r²SCAN run on orthorhombic PtSc2Zr (space group Cmcm, No. 63) finished: bulk modulus under hydrostatic loading = 75.9 GPa
r2SCAN+rVV10 run on triclinic Se7Sr5 (space group P-1, No. 2) finished: bulk modulus under hydrostatic loading = 36.4 GPa
r²SCAN run on monoclinic N3Ti2V2 (space group C2/m, No. 12) finished: bulk modulus under hydrostatic loading = 230 GPa
r²SCAN run on tetragonal MnPd2Pt9 (space group P4/mmm, No. 123) finished: bulk modulus under hydrostatic loading = 240 GPa
r2SCAN+rVV10 run on monoclinic C7H3NO4Pb (space group P2_1/c, No. 14) finished: bulk modulus under hydrostatic loading = 21.8 GPa
r²SCAN run on orthorhombic Au2S2Y7 (space group Imm2, No. 44) finished: bulk modulus under hydrostatic loading = 66.3 GPa
r²SCAN run on orthorhombic MgO6Pd2Pt (space group Cmmm, No. 65) finished: bulk modulus under hydrostatic loading = 194 GPa
r2SCAN+rVV10 run on monoclinic PdSe4V (space group Cm, No. 8) finished: bulk modulus under hydrostatic loading = 31.5 GPa
r²SCAN run on monoclinic CuLa2Si2 (space group C2/m, No. 12) finished: bulk modulus under hydrostatic loading = 52.3 GPa
r2SCAN+rVV10 run on monoclinic indium sesquitelluride (space group C2/m, No. 12) finished: bulk modulus under hydrostatic loading = 17.5 GPa